Calculated properties

[r²SCAN] half-Heusler GdAuPb: net magnetic moment μ = 0.00 μ_B/atom
[r²SCAN] FeCoP (space group F-43m): net magnetic moment μ = 1.33 μ_B/atom
[MS2] CrBO3 (space group R-3c), spins ferromagnetic: net magnetic moment μ = 0.60 μ_B/atom
[r2SCAN+rVV10] SbOCl (space group C2/c): net magnetic moment μ = 0.00 μ_B/atom
[r2SCAN+rVV10] CsPbI3 (space group P6_3/mmc): net magnetic moment μ = 0.00 μ_B/atom
[r²SCAN] LiNbTe2 (space group P-3m1): net magnetic moment μ = 0.00 μ_B/atom
[r²SCAN] VNi2 (space group Fd-3m): net magnetic moment μ = 0.62 μ_B/atom
[HSE06+D3] PdCl2 (space group P2/m): net magnetic moment μ = 0.00 μ_B/atom
[r²SCAN] ordered Na2.5Li0.5Sb (space group Pmmn): net magnetic moment μ = 0.00 μ_B/atom
[r²SCAN] SrPtF6 (space group R-3): net magnetic moment μ = 0.00 μ_B/atom
[GGA-PBE] K2HoIO6 (space group Fm-3m) (remark: 4f moments left out): net magnetic moment μ = 0.00 μ_B/atom
[r²SCAN] BaMg2Au4 (space group I4/mmm): net magnetic moment μ = 0.00 μ_B/atom